Q: What does DFT (r2SCAN) give for AgS₂O₆F₂ (P2₁/c, monoclinic)?
A: The average Bader charge of Ag is 1.21 e, the average Bader charge of S is 4.08 e, the average Bader charge of O is -1.32 e and the average Bader charge of F is -0.72 e.

Q: What does DFT (r2SCAN) give for AuPd₃Y₂Ge₄ (P4̄m2, tetragonal)?
A: The average Bader charge of Y is 1.79 e, the average Bader charge of Pd is -0.85 e, the average Bader charge of Au is -0.84 e and the average Bader charge of Ge is -0.05 e.

Task: estimate the r2SCAN+rVV10 result for CuZnCr4Te8 (F-43m).
Answer: average Bader charge of Cu 0.24 e, average Bader charge of Zn 0.57 e, average Bader charge of Cr 1.01 e and average Bader charge of Te -0.60 e

Task: estimate the r2SCAN+rVV10 result for ordered ZrSe₀.₅S₁.₅ (C2/m, monoclinic).
Answer: average Bader charge of Zr 2.15 e, average Bader charge of Se -0.99 e and average Bader charge of S -1.11 e

Task: estimate the DFT (r2SCAN) result for GaZn₆Ag (Amm2, orthorhombic).
Answer: average Bader charge of Ag -0.35 e, average Bader charge of Zn 0.07 e and average Bader charge of Ga -0.07 e

Q: What does DFT (r2SCAN) give for Ni2ZnGa (P4/mmm)?
A: The average Bader charge of Ni is -0.29 e, the average Bader charge of Zn is 0.28 e and the average Bader charge of Ga is 0.30 e.

Task: estimate the DFT (r2SCAN) result for KNa3Zn2Ge2 (Pm).
Answer: average Bader charge of K 0.70 e, average Bader charge of Na 0.79 e, average Bader charge of Zn -0.19 e and average Bader charge of Ge -1.36 e

Task: estimate the DFT (r2SCAN) result for Fe₁₂Ti (I4/mmm, tetragonal).
Answer: average Bader charge of Ti 1.41 e and average Bader charge of Fe -0.12 e

Task: estimate the DFT (r2SCAN) result for Sr2(Se2O5)(SeO3) (P-1).
Answer: average Bader charge of Sr 1.69 e, average Bader charge of Se 2.04 e and average Bader charge of O -1.19 e

Q: What does r2SCAN+U give for AgCuCr2O4 (P-6m2)?
A: The average Bader charge of Ag is 0.52 e, the average Bader charge of Cu is 0.60 e, the average Bader charge of Cr is 1.86 e and the average Bader charge of O is -1.21 e.

Task: estimate the DFT (r2SCAN) result for CePbSr₄O₈ (P2/m, monoclinic).
Answer: average Bader charge of Sr 1.58 e, average Bader charge of Pb 2.00 e, average Bader charge of Ce 2.29 e and average Bader charge of O -1.33 e

Q: What does DFT (r2SCAN) give for RbH₂PO₃Se (Cm, monoclinic)?
A: The average Bader charge of Rb is 0.86 e, the average Bader charge of H is 0.67 e, the average Bader charge of P is 2.95 e, the average Bader charge of O is -1.50 e and the average Bader charge of Se is -0.66 e.

Q: What does DFT (r2SCAN) give for WLa₂C₂ (P4₂/mnm, tetragonal)?
A: The average Bader charge of La is 1.24 e, the average Bader charge of W is 0.95 e and the average Bader charge of C is -1.71 e.

Q: What does DFT (r2SCAN) give for Y2MgSe3 (I4/mmm)?
A: The average Bader charge of Y is 1.66 e, the average Bader charge of Mg is 1.68 e and the average Bader charge of Se is -1.67 e.

Task: estimate the DFT (r2SCAN) result for Dy5Au2Sb (I4/mcm).
Answer: average Bader charge of Dy 1.33 e, average Bader charge of Au -2.25 e and average Bader charge of Sb -2.04 e

Task: estimate the DFT (r2SCAN) result for KH₂PO₂ (C2/c, monoclinic).
Answer: average Bader charge of K 0.88 e, average Bader charge of H -0.60 e, average Bader charge of P 3.43 e and average Bader charge of O -1.56 e